Calculated properties

Zn5Be4Fe3Si6O24 (space group P1)
functional: r2SCAN+U
volume of the unit cell (Z = 1): 427.6 Å³

Ti2Nb3CN4 (space group Immm)
functional: PET-OMAD-S (machine-learned potential)
unit cell volume (Z = 2): 203.1 Å³
volume per atom: 10.16 Å³

Ba8O(O2)7 (space group P4/nmm)
functional: r2SCAN meta-GGA
volume of the unit cell: 784.3 Å³
number of formula units Z: 2
volume per atom: 17.05 Å³

Zn2Hg4Se5Te (space group P3m1)
functional: GGA-PBEsol
volume of the conventional unit cell (12 atoms): 330.3 Å³

TiMo3 (space group Immm)
functional: r2SCAN meta-GGA
cell volume V: 124.4 Å³
number of atoms in the cell: 8
volume per atom: 15.55 Å³

ZrS2 (space group Pca21)
functional: GGA-PBEsol
unit cell volume (Z = 4): 233.3 Å³

Ti2Pb2O (space group P-3m1)
functional: r2SCAN meta-GGA
volume of the unit cell (5 atoms): 99.55 Å³
volume per atom: 19.91 Å³

VCl2 (space group Pnn2)
functional: r2SCAN+U+rVV10
conventional cell volume: 381.2 Å³
number of atoms in the cell: 18

CaCu5-type LaCo5
functional: GGA-PBE
unit cell volume: 86.90 Å³
number of formula units Z: 1

Ta2W3Mo4 (space group P-3m1)
functional: BEEF-vdW
cell volume V (9 atoms): 147.9 Å³

TiRhZn (space group P-3m1)
functional: r2SCAN meta-GGA
unit-cell volume (6 atoms): 86.52 Å³

C4H8N2S2 (space group C2/c)
functional: rVV10
conventional cell volume (Z = 4): 598.8 Å³
volume per atom: 9.356 Å³

kesterite Ag2CdSnSe4
functional: r2SCAN meta-GGA
cell volume: 449.1 Å³
number of formula units Z: 2

bcc W
functional: GGA-PBE
volume of the unit cell: 32.34 Å³
number of atoms in the cell: 2

Sc2ZrGaC (space group P4/mmm)
functional: r2SCAN-L
conventional cell volume: 89.01 Å³
number of formula units Z: 1

ScInS2 (space group R-3m)
functional: PET-MAD-S 1.6+D3(BJ) (machine-learned potential)
volume of the conventional unit cell (hexagonal axes, 12 atoms): 269.2 Å³
volume per atom: 22.43 Å³

CdSc2In (space group C2/m)
functional: PET-OMat-S (machine-learned potential)
conventional cell volume (8 atoms): 179.4 Å³
volume per atom: 22.43 Å³

TaNbS8 (space group Cc)
functional: r2SCAN meta-GGA
volume of the conventional unit cell: 972.0 Å³
number of formula units Z: 4

Hf2N2O (space group P21/m)
functional: GGA-PBEsol
cell volume (10 atoms): 121.1 Å³
volume per atom: 12.11 Å³

BaO (space group P63/mmc)
functional: GGA-PBE
unit-cell volume: 100.7 Å³
number of formula units Z: 2

Cd3MgS2Te2 (space group R3m)
functional: BEEF-vdW
unit-cell volume (hexagonal axes): 743.7 Å³
number of atoms in the cell: 24

PdZnO2 (space group R-3m)
functional: r2SCAN meta-GGA
unit cell volume (hexagonal axes): 138.6 Å³
number of formula units Z: 3

Si3Ge5 (space group P-43m)
functional: GFN1-xTB (tight binding)
unit cell volume: 187.4 Å³
number of formula units Z: 1

PbZn4S3Se2 (space group I-4m2)
functional: GGA-PBEsol
unit cell volume (Z = 2): 457.2 Å³

TaO2Cl (space group P4/mmm)
functional: SevenNet-0 (machine-learned potential)
unit cell volume: 75.48 Å³
number of atoms in the cell: 4

CuCrS2 (space group R-3m)
functional: PET-OMat-S (machine-learned potential)
volume of the unit cell (hexagonal axes): 222.8 Å³
number of formula units Z: 3

Bi4As2Se3O (space group Cm)
functional: r2SCAN meta-GGA
unit cell volume (20 atoms): 551.0 Å³
volume per atom: 27.55 Å³

EuZn2 (space group Imma)
functional: r2SCAN meta-GGA
unit cell volume: 259.0 Å³
number of atoms in the cell: 12

SrAu2Al2 (space group P4/nmm)
functional: GGA-PBE
cell volume V: 217.3 Å³
number of formula units Z: 2

ordered Al0.5Ga0.5N (space group R-3m)
functional: GGA-PBE
cell volume V (hexagonal axes, 12 atoms): 109.1 Å³
volume per atom: 9.090 Å³

CrFeCo4Ge2 (space group R-3m)
functional: GGA-PBEsol
cell volume V (hexagonal axes, 24 atoms): 272.3 Å³

Mg2VO4 (space group I4/mmm)
functional: r2SCAN meta-GGA
unit cell volume (14 atoms): 148.7 Å³